Computed values

Compound  Space group  Case  Method  Remark  Result
triclinic W₂La₂O₉  -  neutral v_La, site 2i at 0.34 0.85 0.74, La-rich  r²SCAN  -  E_form 13.4 eV
Zr₂Sc  Cmcm, no. 63  -  r²SCAN  -  Sc-3d N(EF) per eV per Sc atom 0.90; Zr-4d N(EF) per eV per Zr atom 0.87
Pt₄PdTi₅  P4/mmm, no. 123  -  r²SCAN  metallic, and in good metals electrons carry most of the heat  ratio of bulk to shear moduli (K/G) 2.18; longitudinal elastic wave velocity (vl) 5.15 km/s; shear-wave speed cs 2.75 km/s; average sound speed v_avg 3.07 km/s; Debye temperature (ΘD) 368 K; minimum lattice thermal conductivity 0.96 W/mK
RuMg₂O₄  P4₁22, no. 91  -  r²SCAN  -  ΔEf -2.2 eV/atom
CdSbSe2Cl  C2/m  -  r2SCAN+rVV10  -  bulk modulus B 34 GPa
MoLa₂O₆  I4₁/acd, no. 142  N_O, site 32g at 0.17 0.08 0.84  HSE06  -  E(+3/+2) - E_VBM 0.66 eV; E_CBM - E(+3/+2) 3.34 eV; E(+2/+1) - E_VBM 0.85 eV; E_CBM - E(+2/+1) 3.16 eV; E(+1/-1) - E_VBM 1.73 eV; E_CBM - E(+1/-1) 2.27 eV
CdNaSb  Pnma, no. 62  -  r2SCAN+rVV10  -  shear elastic modulus 17.3 GPa; Young's modulus of elasticity 45.0 GPa; transverse contraction ratio 0.30; crystal density 5.39 g/cm3; bulk modulus (K) 37.2 GPa; elastic anisotropy (universal index) 0.77
Fe₂YGeSi  I4mm, no. 107  -  PET-OMat-S (machine-learned potential)  -  isotropic shear modulus μ (Hill approximation) 65.46 GPa; Hill-averaged Young's modulus 167.0 GPa; C11 216.2 GPa; C12 66.16 GPa; C13 96.74 GPa; C33 167.9 GPa
LiSrTa₂O₇H  Ama2, no. 40  -  r²SCAN  -  max. electronic part of the linear EO coefficient r 1.17 pm/V
NpZn₃Cs₂F₁₂  R3̄m, no. 166  -  r2SCAN shifted to the HSE06 gap  -  ordinary refractive index at 589 nm 1.49; index of refraction along c at a wavelength of 589 nm 1.47
AgPd₂Hf  P4/mmm, no. 123  -  HSE06  -  computed E_gap 0.0 eV
Cs3K3CaBr8  R-3m  -  r2SCAN+rVV10  -  ΔEf -2.1 eV/atom
RuVAs  F4̄3m, no. 216  -  HSE06  -  high-frequency dielectric constant ε∞ 21.1; refractive index n 4.59; birefringence δ 0.000; below-bandgap Fresnel reflectance 0.413; electronic polarizability 9.87 Å³ per formula unit
FeLi₆O₄  P4₂/nmc, no. 137  -  r2SCAN+U  -  electron effective mass mn* (density of states) 0.39 m₀; effective density of states in the conduction band at 300 K 6.2e+18 cm^-3; splitting between the lowest CB and the next like-spin CB 1.30 eV; absolute energy difference between the majority- and minority-spin conduction band edges 0.34 eV; effective mass of holes 9.8 m₀; hole DOS mass mdh 6.3 m₀
zircon-type HfSiO₄  -  Feᵢ migration, q = +3, unpaired electrons: 5  HSE06  this method missed its lab check  migration barrier along [0 0 1] 0.40 eV
Al₂ZnSc  Cmcm, no. 63  -  r²SCAN  -  optical dielectric constant (real part, 633 nm) -2.0; imaginary part of the relative permittivity at 633 nm 28
Hf₃Gd₄O₁₂  P1̄, no. 2  -  r²SCAN  -  bulk modulus B 171 GPa
Sb₂SeS₂  C2/m, no. 12  -  r2SCAN+rVV10 and r2SCAN  -  hole Fröhlich coupling constant 1.23; hole polaron stabilization energy 26 meV; hole polaron effective mass 0.59 m₀; average longitudinal optical (LO) phonon energy 21 meV
Ag₂CaGeS₄  I222, no. 23  +1.5% uniaxial strain along [100]  r2SCAN+D3(BJ)  -  computed direct gap Eg,dir 0.885 eV
Pb₂Te₃  C2/c, no. 15  -  derived from perturbation theory for the dielectric response (r2SCAN)  -  highest principal index of refraction 4.59; mean Born effective charge Z* of lead 4.53 e
CoLiNa₃TeO₆  C2, no. 5  -  r2SCAN+U  -  electron effective mass at 11° from the normal to the bc plane 0.47 m₀; effective electron mass m*e (⊥ to that direction) 0.50 m₀
parkerite-type Bi₂Pd₃Se₂  -  conduction-band electrons  HSE06 + spin-orbit coupling  -  max. power factor/τ (T = 300 K) 0.41 ×10¹⁰ W/(m K² s); max. power factor/τ (T = 600 K) 1.1 ×10¹⁰ W/(m K² s); max. power factor/τ (T = 900 K) 1.7 ×10¹⁰ W/(m K² s)
RuBi₂AgO₈  Cmmm, no. 65  at 600 K  r²SCAN  metallic, and in good metals electrons carry most of the heat; the lattice part leaves out scattering by electrons, so may be too high  intragranular κ_lat along the a axis (grain size 100 nm) 3.5 W/mK; lattice thermal conductivity along the b axis within a single 100 nm grain 2.7 W/mK; intragranular κ_lat along the c axis (grain size 100 nm) 3.0 W/mK
Ca2SiS4  Pnma  Si vacancy, in the growth that favours it most  r2SCAN with HSE06 band edges  further charges may be stable  ΔEf(q = +2) with the Fermi energy at the VBM -0.19 eV; ΔEf(q = +1) with the Fermi energy at the VBM 1.41 eV; ΔEf(q = 0) with the Fermi energy at the VBM 2.91 eV; ΔEf(q = -1) with the Fermi energy at the VBM 5.57 eV; ΔEf(q = -2) with the Fermi energy at the VBM 8.09 eV; ΔEf(q = -3) with the Fermi energy at the VBM 11.03 eV